First-principles data

r2SCAN meta-GGA run on cubic Co21Cu6Al23Si4 [P-43m, cubic], neutral vacancy on the Co sublattice (VCo) finished: M_tot(with vacancy) − M_tot(pristine) = 0.85 μB
r2SCAN meta-GGA run on trigonal PbGe4O9 [P321, trigonal], neutral vacancy on the O sublattice (VO) finished: M_tot(with vacancy) − M_tot(pristine) = 0.00 μB
r2SCAN meta-GGA run on rhombohedral CaGd3Tb4N8 [R-3m, rhombohedral], neutral vacancy on the N sublattice (VN) (remark: 4f moments left out) finished: M_tot(with vacancy) − M_tot(pristine) = 2.97 μB
r2SCAN+rVV10 run on Bi2In2Se5 [P-3m1], neutral In vacancy finished: M_tot(with vacancy) − M_tot(pristine) = 0.00 μB
r2SCAN meta-GGA run on monoclinic PtSnSb [P2/m, monoclinic], neutral vacancy on the Sn sublattice (VSn) finished: M_tot(with vacancy) − M_tot(pristine) = 0.00 μB
r2SCAN meta-GGA run on orthorhombic Bi24V2O41 [P222, orthorhombic], neutral vacancy on the O sublattice (v_O) finished: M_tot(with vacancy) − M_tot(pristine) = 0.00 μB